| Crystal | Space group | Functional | Result |
|---|---|---|---|
| trigonal ordered Cs0.5K0.5NaTe | P-3m1, No. 164 | r2SCAN | unit cell volume (6 atoms) 226.7 Å³ |
| fcc copper | - | PBEsol | unit cell volume 45.22 Å³; number of atoms in the cell 4 |
| Ti2NbAl9 | Fmmm | r2SCAN | unit cell volume 753.3 Å³; number of formula units Z 4 |
| PbHfO3 | Pbam | PBE+D3 | unit cell volume (40 atoms) 566.0 Å³ |
| tetragonal Al7AgLa2 | P-4m2, No. 115 | PET-MAD-S 1.6 (machine-learned potential) | unit cell volume (10 atoms) 209.9 Å³ |
| monoclinic Pd4ZrHf3Ge4 | Cm, No. 8 | r2SCAN | unit cell volume 420.4 Å³; number of formula units Z 2 |
| Ni3Pd6Sn2Bi | P3m1 | r2SCAN | unit cell volume 185.2 Å³; number of atoms in the cell 12; volume per atom 15.43 Å³ |
| Ti2SSe3 | P-1 | r²SCAN+rVV10 | unit cell volume (12 atoms) 265.1 Å³ |
| fcc aluminium | - | TPSS | unit cell volume (4 atoms) 64.44 Å³; volume per atom 16.11 Å³ |
| NiCo3Ge3Si | R3 | HSE12s | unit cell volume (hexagonal axes, 24 atoms) 275.6 Å³; volume per atom 11.48 Å³ |
| Sc3Au2Al | P4/mmm | r2SCAN | unit cell volume 116.4 Å³; number of atoms in the cell 6; volume per atom 19.40 Å³ |
| Th2Al | I4/mcm | PBE | unit cell volume 337.9 Å³; number of atoms in the cell 12; volume per atom 28.16 Å³ |